With r²SCAN, we obtain for GaSrSiH [No. 156] a conventional cell volume of 74.92 Å³ and a number of atoms in the cell of 4.
Calculations on HfZr2N [C2221] with r²SCAN yield a conventional cell volume of 288.2 Å³ and a number of formula units Z of 4.
Calculations on Zr₂CaSrO₆ [No. 123] with r²SCAN yield a conventional cell volume of 140.9 Å³, a number of atoms in the cell of 10 and a volume per atom of 14.09 Å³.
With r²SCAN, we obtain for In₂Zn₂YLa [No. 164] a conventional cell volume of 145.9 Å³ and a number of formula units Z of 1.
With DFT-LDA, we obtain for Al₂NP [No. 160] a conventional cell volume (hexagonal axes, Z = 3) of 175.5 Å³.
Calculations on HfInYTe₅ [No. 6] with r²SCAN+rVV10 yield a conventional cell volume of 533.3 Å³ and a number of atoms in the cell of 16.
Calculations on KNaCu2Br4 [I222] with PET-OMat-S (machine-learned potential) yield a conventional cell volume of 499.8 Å³ and a number of atoms in the cell of 16.
Calculations on ZnPbSe₂ [No. 166] with PET-MAD-S 1.6 (machine-learned potential) yield a conventional cell volume (hexagonal axes, 12 atoms) of 284.0 Å³.
Calculations on Ce₂LaRb₃Se₆ [No. 12] with r²SCAN+rVV10 yield a conventional cell volume of 796.1 Å³, a number of formula units Z of 2 and a volume per atom of 33.17 Å³.
Calculations on C₆H₆IP [No. 11] with optB88-vdW yield a conventional cell volume (Z = 2) of 361.1 Å³.
Calculations on CaYPt2 [Fm-3m] with DFT-LDA yield a conventional cell volume (Z = 4) of 314.9 Å³.
Calculations on CaCu₂GeTe₄ [No. 42] with MACE-MPA-0 (machine-learned potential) yield a conventional cell volume (Z = 4) of 993.7 Å³ and a volume per atom of 31.05 Å³.
Calculations on NiCoSi₄ [No. 12] with r²SCAN yield a conventional cell volume of 303.4 Å³ and a number of formula units Z of 4.
Calculations on CsB₂F₇ [No. 5] with r²SCAN yield a conventional cell volume (Z = 2) of 373.2 Å³.
Calculations on Ti4AlN5 [R-3m] with GGA-PBE yield a conventional cell volume (hexagonal axes) of 282.0 Å³ and a number of formula units Z of 3.
Calculations on Cu₅Zn₇Ca₂Ge₄ [No. 42] with GGA-PBEsol yield a conventional cell volume of 1122 Å³, a number of atoms in the cell of 72 and a volume per atom of 15.58 Å³.
Calculations on Mo₂AuS₄Cl [No. 25] with r²SCAN+rVV10 yield a conventional cell volume of 326.6 Å³ and a number of atoms in the cell of 16.
With r²SCAN+rVV10, we obtain for BiAgOSe [No. 129] a conventional cell volume (8 atoms) of 149.9 Å³.
Calculations on SrLi₂Ge [No. 59] with r²SCAN yield a conventional cell volume of 184.2 Å³ and a number of atoms in the cell of 8.
Calculations on ordered Cd₀.₂Zn₀.₈S [No. 156] with Stillinger-Weber (force field) yield a conventional cell volume (20 atoms) of 414.5 Å³ and a volume per atom of 20.73 Å³.
Calculations on mercury telluride [No. 216] with PET-MAD-S 1.6 (machine-learned potential) yield a conventional cell volume (8 atoms) of 284.8 Å³.
With PET-OMat-S (machine-learned potential), we obtain for Si₆Ge₃CSn₂ [No. 8] a conventional cell volume of 514.4 Å³ and a number of atoms in the cell of 24.
With PET-OMat-S (machine-learned potential), we obtain for Ni5Cu [P-6m2] a conventional cell volume of 65.68 Å³ and a number of formula units Z of 1.
Calculations on Np₂UNa₃N₆ [No. 12] with r²SCAN yield a conventional cell volume of 357.8 Å³, a number of atoms in the cell of 24 and a volume per atom of 14.91 Å³.
With SevenNet-0 (machine-learned potential), we obtain for Ag₃CuLi₄Sr₄O₈ [No. 6] a conventional cell volume (Z = 1) of 309.6 Å³.
Calculations on tantalum tetraboride [No. 194] with r²SCAN yield a conventional cell volume of 87.38 Å³ and a number of atoms in the cell of 10.
With rMS-RPBEl, we obtain for WTaN₂ [No. 31] a conventional cell volume of 98.91 Å³ and a number of atoms in the cell of 8.
Calculations on In₄AuPt₃Ba₂ [No. 115] with r²SCAN yield a conventional cell volume (Z = 1) of 250.4 Å³.
With MACE-MPA-0 (machine-learned potential), we obtain for RhNi2Pt2 [C2/m] a conventional cell volume of 136.9 Å³ and a number of formula units Z of 2.
With PET-OMAD-S (machine-learned potential), we obtain for AuAgTa₆ [No. 123] a conventional cell volume of 278.8 Å³ and a number of formula units Z of 2.
With GGA-PBEsol, we obtain for HfSiC2 [P-4m2] a conventional cell volume (4 atoms) of 51.71 Å³ and a volume per atom of 12.93 Å³.
With r²SCAN, we obtain for Ru₃Nb [No. 194] a conventional cell volume of 116.2 Å³, a number of formula units Z of 2 and a volume per atom of 14.52 Å³.